## Gd2MoO2 (I4/mmm)
HSE06 results
calculated energy band gap: 0.00 eV

## C26H22N6 (P-1)
r²SCAN+rVV10 results
hole effective mass at 16 degrees from the crystallographic a direction: 1.6 m_e
m_h* (18° from b): 10 m_e
hole effective mass at 4° from the c* axis: 43 m_e

## BaGa₄Se₇ (Pc)
r²SCAN+rVV10 results
DOS effective mass m_d* of the conduction band: 0.24 m_e
N_c at room temperature: 2.9e+18 cm^-3
energy separation between the two lowest conduction bands: 0.24 eV
hole effective mass: 0.95 m_e
hole density-of-states effective mass: 1.4 m_e
N_v at room temperature: 4.2e+19 cm^-3

## Pb3GeO5 (P21)
r2SCAN results
remark: signs depend on the cell's orientation
piezo coefficient d14: -3.0 pC/N
piezo coefficient d16: -5.1 pC/N
piezo coefficient d21: 0.0 pC/N
piezo coefficient d22: -9.6 pC/N
piezo coefficient d23: 2.7 pC/N
piezo coefficient d25: 1.9 pC/N

## MgLuCu₂ (P4/mmm)
r2SCAN results
formation enthalpy: -0.15 eV atom⁻¹

## Cu₂InBSe₄ (I4̄)
r2SCAN results
elastic stiffness constant C16: -1.9 GPa

## pyrochlore Lu₂V₂O₇, at 3 GPa
r2SCAN results
softest optical mode frequency at q = 0 (negative if unstable): -50.45 cm⁻¹

## C₅H₁₃N₃O₅ (P2₁)
r²SCAN+rVV10 results
minimum H–N interatomic distance: 1.03 Å
minimum C–H interatomic distance: 1.09 Å
minimum C–O interatomic distance: 1.25 Å
minimum O–N interatomic distance: 1.25 Å

## C₁₂H₆Li₂O₄ (P2₁/c)
r²SCAN+rVV10 results
elastic stiffness constant C46: 0.3 GPa

## Zn₂SnPbPBi₂Sb (P1), 1 + 1 superlattice
PBEsol results
near-Fermi-level density of states (DOS, window half-width ≈ 0.4 eV): 0.182 states/eV per atom

## Rh₂SiSb (Pmn2₁)
r2SCAN results
free-carrier plasma energy without interband screening: 3.68 eV
smallest principal Drude plasma energy ħω_p: 2.65 eV
energy of the lowest-lying plasmon: 19.51 eV
α_s (opaque sample): 52 %
luminous transmittance of a 10 nm thick film: 23 %
hyperbolic window width: 0.13 eV

## SrS(100) (Fm3̄m)/SrO(100) (Fm3̄m)
r²SCAN+rVV10 results
work of separation W_sep: 0.418 J/m²
minimum interfacial distance: 2.55 Å
interfacial dipole: 0.261 eV

## La₂Ir₄AuSb₃ (P4̄m2)
r2SCAN results
Au 5d orbital occupancy per atom: 9.6
normalized first moment of the occupied Au 5d projected density of states about E_F: -4.87 eV
Sb 5s orbital occupancy per atom: 1.5
normalized first moment of the occupied Sb 5s projected density of states about E_F: -10.63 eV
Sb 5p orbital occupancy per atom: 3.3
normalized first moment of the occupied Sb 5p projected density of states about E_F: -4.45 eV

## Y5Ru3 (P63/mcm)
r2SCAN results
K_0: 82 GPa

## LaBrI₂ (Cmcm)
TASK results
calculated lowest direct bandgap: 3.485 eV

## BaSrGa₂F₁₀ (Imm2)
PBEsol results
remark: doubtful
hole effective mass (harmonic mean over directions): 2.573 m_e

## LaMg₂(100) (Fd3̄m)/BaAgP(101̄0) (P6₃/mmc)
r²SCAN+rVV10 results
minimum interfacial distance: 2.53 Å
interfacial dipole: -0.15 eV

## Y2IrAu3Ga4 (P-4m2), 193Ir Mössbauer spectrum
r2SCAN results
Ir IS vs. Ir metal: -0.56 mm/s

## rock-salt TiC (Fm-3m)
BLYP results
isotropic shear modulus: 167 GPa
polycrystalline elastic modulus E: 403 GPa
isotropic transverse contraction ratio: 0.211
elastic constant C11: 454 GPa
elastic constant C12: 122 GPa
elastic constant C13: 122 GPa
experiment: shear modulus = 186 GPa (single crystal, 298 K), Young's modulus = 450 GPa (refractory fibre), Poisson's ratio = 0.188 (298 K), C11 = 513 GPa (single crystal, 298 K), C12 = 113 GPa (cubic, single crystal, 298 K)

## Nb₂O₅(001) (C2/c)/Cs₂P₃(001) (Fmmm) heterojunction
r²SCAN+rVV10 with HSE06 band edges results
valence band offset of the film with respect to the substrate: -3.69 eV
conduction band offset of the film with respect to the substrate: -0.970 eV

## HfSe (I41md)
r2SCAN results
α_s (opaque sample): 50 %
luminous transmittance of a 10 nm thick film: 28 %
hyperbolic window width: 0.00 eV
average interband contribution to Im(ε) in the 800–2500 nm range: 21

## alpha-Ti₂Be₁₇
r2SCAN results
Drude plasma frequency: 3.88 eV
rms Fermi velocity ⟨v_F²⟩^(1/2): 5.16 ×10⁵ m/s
product of resistivity and mean free path: 17.7 ×10⁻¹⁶ Ω m²
lowest free-carrier plasma energy: 3.82 eV
maximum plasma energy ħω_p: 3.91 eV
ρ × λ (best axis): 17.3 ×10⁻¹⁶ Ω m²

## Sc6Mg2Al (P-3m1)
r2SCAN results
magnetic moment per atom: 0.00 μ_B/atom

## GaP₃O₉ (Cc)
r2SCAN results
remark: signs depend on the cell's orientation
optical-phonon contribution to the Pockels tensor element r23: 0.23 pm/V
optical-phonon contribution to the Pockels tensor element r42: 0.04 pm/V
optical-phonon contribution to the Pockels tensor element r21: 0.23 pm/V
optical-phonon contribution to the Pockels tensor element r11: 0.16 pm/V
optical-phonon contribution to the Pockels tensor element r33: 0.10 pm/V
optical-phonon contribution to the Pockels tensor element r51: -0.05 pm/V